First-principles data

silicon diselenide in P2_1/c, monoclinic, boron on the silicon site, reduced coordinates (0.16, 0.15, 0.28), position 4e by r²SCAN+rVV10 with HSE06 band edges (remark: further charges may be stable) → number of unpaired electrons in the 0 charge state 1, number of unpaired electrons in the -1 charge state 0.00
Ga2TeS2 in Cc, monoclinic, nitrogen on the tellurium site by r²SCAN+rVV10 with HSE06 band edges (remark: further charges may be stable) → number of unpaired electrons in the 0 charge state 1, number of unpaired electrons in the -1 charge state 0.00
SrMg3TiN4 in I4_1/a, tetragonal, lithium on the strontium site by r²SCAN with HSE06 band edges (remark: further charges may be stable) → number of unpaired electrons in the 0 charge state 1, number of unpaired electrons in the -1 charge state 0.00
MgCdTe2 in Pmn2_1, orthorhombic, aluminum on the magnesium site by r²SCAN+rVV10 with HSE06 band edges → number of unpaired electrons in the +1 charge state 0.00, number of unpaired electrons in the 0 charge state 1, number of unpaired electrons in the -1 charge state 0.00
LaBiCu2O2Se2 in P4mm, tetragonal, nitrogen on the selenium site, Wyckoff position 1a (0, 0, 0.48) by r²SCAN with HSE06 band edges → number of unpaired electrons in the 0 charge state 1, number of unpaired electrons in the -1 charge state 0.00
barium metaniobate in Pbam, orthorhombic, vacant barium site by r²SCAN with HSE06 band edges → number of unpaired electrons in the +2 charge state 0.00, number of unpaired electrons in the +1 charge state 1, number of unpaired electrons in the 0 charge state 0.00, number of unpaired electrons in the -2 charge state 0.00
KNa2BO3 in Pmmn, orthorhombic, magnesium on the sodium site by r²SCAN with HSE06 band edges (remark: further charges may be stable) → number of unpaired electrons in the +1 charge state 0.00, number of unpaired electrons in the 0 charge state 1
InAlSb2 in R3m, rhombohedral, vacant indium site by r²SCAN+rVV10 with HSE06 band edges (remark: further charges may be stable) → number of unpaired electrons in the -2 charge state 1, number of unpaired electrons in the -3 charge state 0.00
SbP5O14 in Pnma, orthorhombic, sulfur on the oxygen site, on the 8d position, fractional coordinates 0.01, 0.63, 0.16 by r²SCAN with HSE06 band edges (remark: further charges may be stable) → number of unpaired electrons in the +2 charge state 0.00, number of unpaired electrons in the +1 charge state 1, number of unpaired electrons in the 0 charge state 0.00
InAlN2 in I-42d, tetragonal, nickel on the indium site by r²SCAN with HSE06 band edges → number of unpaired electrons in the +2 charge state 1, number of unpaired electrons in the +1 charge state 2, number of unpaired electrons in the 0 charge state 3, number of unpaired electrons in the -1 charge state 2
Zn2TeSe in I-42d, tetragonal, nickel on the zinc site by r²SCAN+rVV10 with HSE06 band edges → number of unpaired electrons in the +1 charge state 3, number of unpaired electrons in the 0 charge state 2, number of unpaired electrons in the -1 charge state 1
Rb2Pt3S4 in Fmmm, Rb on Pt's site, site 8e at 0.25 0.25 0 by r²SCAN+rVV10 with HSE06 band edges (remark: further charges may be stable) → number of unpaired electrons in the 0 charge state 1, number of unpaired electrons in the -1 charge state 0.00
BaAgTeF in P4/nmm, Sr on Ag's site by r²SCAN+rVV10 with HSE06 band edges → number of unpaired electrons in the +1 charge state 0.00, number of unpaired electrons in the 0 charge state 1, number of unpaired electrons in the -1 charge state 0.00
lanthanum fluoride selenide in P6_3/mmc, hexagonal, magnesium on the lanthanum site by r²SCAN with HSE06 band edges (remark: further charges may be stable) → number of unpaired electrons in the 0 charge state 1, number of unpaired electrons in the -1 charge state 0.00
HfTiO4 in I41/a, N on O's site by r²SCAN with HSE06 band edges (remark: further charges may be stable) → number of unpaired electrons in the +3 charge state 0.00, number of unpaired electrons in the +2 charge state 1, number of unpaired electrons in the -1 charge state 0.00
magnesite (magnesium carbonate), lithium interstitial by r²SCAN with HSE06 band edges (remark: further charges may be stable) → number of unpaired electrons in the +1 charge state 0.00, number of unpaired electrons in the 0 charge state 1
IrP3O9 in P-1, triclinic, vacant iridium site, Wyckoff position 1a (0, 0, 0) by r²SCAN with HSE06 band edges (remark: further charges may be stable) → number of unpaired electrons in the -2 charge state 1, number of unpaired electrons in the -3 charge state 0.00
t-zirconia, palladium on the zirconium site by r²SCAN with HSE06 band edges → number of unpaired electrons in the +4 charge state 2, number of unpaired electrons in the +3 charge state 1, number of unpaired electrons in the +2 charge state 0.00, number of unpaired electrons in the 0 charge state 0.00, number of unpaired electrons in the -2 charge state 0.00, number of unpaired electrons in the -3 charge state 1
KCu4AsS4 in P2_1, monoclinic, magnesium on the copper site, Wyckoff position 2a (0.42, 0.12, 0.87) by r²SCAN with HSE06 band edges → number of unpaired electrons in the +1 charge state 0.00, number of unpaired electrons in the 0 charge state 1, number of unpaired electrons in the -1 charge state 0.00
CaBr2·6H2O in P321, H vacancy, site 6g at 0.1 0.42 0.1 by r²SCAN+rVV10 with HSE06 band edges → number of unpaired electrons in the +1 charge state 0.00, number of unpaired electrons in the 0 charge state 1, number of unpaired electrons in the -1 charge state 0.00
BiCuO2 in P2_1/m, monoclinic, vacant bismuth site by r²SCAN+rVV10 with HSE06 band edges (remark: further charges may be stable) → number of unpaired electrons in the -1 charge state 0.00, number of unpaired electrons in the -2 charge state 1, number of unpaired electrons in the -3 charge state 0.00
Ba2Cu2Cd2S5 in C2/m, monoclinic, vacant cadmium site by r²SCAN with HSE06 band edges → number of unpaired electrons in the 0 charge state 0.00, number of unpaired electrons in the -1 charge state 1, number of unpaired electrons in the -2 charge state 0.00
Y3CuGeS7 in P6_3, hexagonal, vacant germanium site by r²SCAN with HSE06 band edges (remark: further charges may be stable) → number of unpaired electrons in the +2 charge state 0.00, number of unpaired electrons in the +1 charge state 1, number of unpaired electrons in the 0 charge state 0.00, number of unpaired electrons in the -2 charge state 0.00, number of unpaired electrons in the -4 charge state 0.00
zircon-type scandium vanadate, fluorine on the oxygen site by r²SCAN with HSE06 band edges (remark: further charges may be stable) → number of unpaired electrons in the +1 charge state 0.00, number of unpaired electrons in the 0 charge state 1